Computed values

compound	space group	method	result
ordered In0.5Ga1.5O3	R3	PBEsol	unit cell volume (hexagonal axes) 312.9 Å³; number of atoms in the cell 30
ZnNi6P3	Cmc21	r2SCAN	unit cell volume (Z = 4) 472.8 Å³; volume per atom 11.82 Å³
In2B2PAsSb2	Amm2	MS1	cell volume 357.0 Å³; number of atoms in the cell 16
SnTiF8	P2/c	r²SCAN+rVV10	unit-cell volume 262.0 Å³; number of formula units Z 2